Computed values

Y3BBi (Cmmm) was studied in r2SCAN+rVV10, where its ρλ figure of merit along the worst transport axis equals 41.7 ×10⁻¹⁶ Ω m² and its transport spin polarization Pt equals 14 %. Y2CuSi3 (Imm2) was studied in DFT-r2SCAN, where its ρλ figure of merit along the worst transport axis equals 29.4 ×10⁻¹⁶ Ω m². Within DFT-r2SCAN, CaLa2Zn2 (No. 63) is found to have a ρλ figure of merit along the worst transport axis of 30.0 ×10⁻¹⁶ Ω m². Within r2SCAN+rVV10, La3GaP (No. 12) is found to have a ρλ figure of merit along the worst transport axis of 88.2 ×10⁻¹⁶ Ω m². TiMnGa2 (P4/mmm) was studied in DFT-r2SCAN, where its ρλ figure of merit along the worst transport axis equals 13.3 ×10⁻¹⁶ Ω m² and its transport spin polarization Pt equals -5 %. LaCoBN (No. 129) was studied in DFT-r2SCAN, where its ρλ figure of merit along the worst transport axis equals 35.7 ×10⁻¹⁶ Ω m². InTi3S6 (P-3m1) was studied in r2SCAN+rVV10, where its ρλ figure of merit along the worst transport axis equals 406 ×10⁻¹⁶ Ω m². Ba2IrCu (No. 38) was studied in DFT-r2SCAN, where its ρλ figure of merit along the worst transport axis equals 153 ×10⁻¹⁶ Ω m². Within DFT-r2SCAN, Sr2AuZn (P21/m) is found to have a ρλ figure of merit along the worst transport axis of 32.6 ×10⁻¹⁶ Ω m². Within DFT-r2SCAN, In9Ga2Sn (No. 123) is found to have a ρλ figure of merit along the worst transport axis of 9.69 ×10⁻¹⁶ Ω m². Within DFT-r2SCAN, LaPtAl2Si (I4mm) is found to have a ρλ figure of merit along the worst transport axis of 23.2 ×10⁻¹⁶ Ω m². Within r2SCAN+rVV10, ordered Sr4Sb0.5As2.5 (No. 82) is found to have a ρλ figure of merit along the worst transport axis of 38.5 ×10⁻¹⁶ Ω m².